First-principles data

monoclinic Ti2CSn in C2/m by WC => DOS within ~0.4 eV of EF 0.639 states/eV per atom